First-principles data

r2SCAN+rVV10 predicts that C13H9NOS [P21] has an electron mass (along b) of 8.6 m_e and an electron mass (along a) of 12 m_e.
r2SCAN meta-GGA predicts that SrAgPoF [P4/nmm, tetragonal] has an electron mass (in the ab plane) of 0.15 m_e and an electron mass (along c) of 0.26 m_e.
r2SCAN+rVV10 gives C<sub>8</sub>H<sub>24</sub>AsGaSi<sub>2</sub> [P-1, triclinic] an electron mass (at 21° from [1−10]) of 0.49 m_e, an electron mass (at 19° from the normal to the ab plane) of 0.54 m_e and an electron mass (at 8° from [110]) of 0.57 m_e.
r2SCAN+rVV10 predicts that ordered Hg<sub>0.4</sub>Cd<sub>0.4</sub>Zn<sub>0.2</sub>Se [I-4m2, tetragonal] has an electron mass (in the ab plane) of 0.047 m_e and an electron mass (along c) of 0.062 m_e.